Simulation summary

## Mn7V5O16 in P21/c
HSE results
maximum magnitude of the atomic-sphere moment μ(Mn): 4.04 μ_B
maximum magnitude of the atomic-sphere moment μ(V): 1.52 μ_B

## PaSn4S7 in Cm
r2SCAN+rVV10 results
unscreened plasma frequency: 1.43 eV
rms band velocity at the Fermi level: 2.23 ×10⁵ m/s
resistivity–mean free path product (ρλ): 55.9 ×10⁻¹⁶ Ω m²
minimum plasma frequency: 0.63 eV
largest principal plasma frequency: 1.74 eV
resistivity–mean free path product along the best axis: 35.7 ×10⁻¹⁶ Ω m²

## ZrTi2N4 in Cmcm
r2SCAN with spin–orbit coupling results
remark: The undoped crystal's own electrons and holes change the coefficient by 10 μV/K or more up to 10²¹ per cm³ at 300 K, up to 10²¹ at 600 K and up to 10²¹ at 900 K, and the second set's often at heavier doping and lower temperature too. Those values hang on the overlap, and on giving electrons and holes the same relaxation time. r2SCAN can close a real gap. HSE06 gives these bands no gap
undoped electrical conductivity over relaxation time at room temperature: 33 ×10¹⁸ per Ω m s
undoped electrical conductivity over relaxation time at 600 K: 34 ×10¹⁸ per Ω m s
undoped electrical conductivity over relaxation time at 900 K: 36 ×10¹⁸ per Ω m s

## NaInS2 in I-42d
r2SCAN+rVV10 results
E_f: -1.05 eV atom⁻¹